Simulation summary

r²SCAN+rVV10 run on HfMo₂(100) (Fd3̄m)/TiP₂S₆(100) (Fdd2) stack (remark: this method failed a lab check: work of separation) finished: ideal work of separation = 3.96 J/m^2
r²SCAN+rVV10 run on monoclinic Ba₆Si₂HBr₃ in C2/m finished: me* (13° from [100]) = 0.47 m₀, me* (13° from c*) = 0.49 m₀, me* along b = 0.53 m₀
MACE-MPA-0 (machine-learned potential) run on Li2CuIn in F-43m finished: minimum optical phonon frequency ω_min at the Γ point (imaginary modes negative) = 122.8 cm^-1
PBEsol run on trigonal Ge₂Sn₄Se₅Te in P3m1 finished: minimum optical phonon frequency ω_min at the Γ point (imaginary modes negative) = 31.30 cm^-1
r²SCAN+rVV10 run on triclinic MgP₄O₆Cl₁₀ in P1̄ finished: elastic tensor component C24 = -1.7 GPa, elastic tensor component C25 = -0.3 GPa, elastic tensor component C26 = -1.2 GPa, elastic tensor component C34 = -0.3 GPa, elastic tensor component C35 = 0.5 GPa, elastic tensor component C36 = 1.4 GPa
r2SCAN run on Zr3SiC in Cmcm finished: plasma frequency ωp = 3.78 eV, √⟨v_F²⟩ = 4.30 ×10⁵ m/s, ρ·λ = 15.2 ×10⁻¹⁶ Ω m², lowest plasma frequency ωp = 2.93 eV, maximum plasma energy ħω_p = 5.02 eV, resistivity–mean free path product along the best axis = 8.97 ×10⁻¹⁶ Ω m²
r2SCAN run on orthorhombic Sc₄NiGe₃ in Pmm2 finished: Sc 3d electron count per atom (filled states) = 1.9, occupied Sc 3d band centre relative to EF = -1.75 eV, Ni 3d electron count per atom (filled states) = 8.9, occupied Ni 3d band centre relative to EF = -1.91 eV, Ge 4s electron count per atom (filled states) = 1.4, occupied Ge 4s band centre relative to EF = -8.91 eV
r²SCAN+U+rVV10 run on rhombohedral KNa₂VBr₆ in R3 finished: m* of holes parallel to the (001) plane = 5.2 m₀, c-axis hole effective mass = 21 m₀